Computed values

Formula & Space group & Case & Theory & Remark & Energy of substitution [eV] \\
\hline
SnSiTe3 & P-1 & As substituting for Te (site 2 of 3), 1 in 18 & r²SCAN & doubtful & 1.00 \\
CaPd$_{2}$PAs & I4mm & Bi-for-As substitution, sublattice concentration 1/9 & r²SCAN+SOC & doubtful: it includes the strain energy of another functional's geometry & 1.28 \\
Sc$_{3}$SiS$_{2}$ & C2/m & In-for-Sc substitution (site 1 of 2), sublattice concentration 1/15 & OFR2 & doubtful: it includes the strain energy of another functional's geometry & 3.33 \\
CdHg2S2Se & C2 & Br substituting for Se, 1 in 4 & LDA & doubtful: it includes the strain energy of another functional's geometry & -0.39 \\
Sc$_{2}$Ni$_{4}$GaGe$_{3}$ & P-4m2 & Sn-for-Ga substitution, sublattice concentration 1/4 & r²SCAN & - & 0.95 \\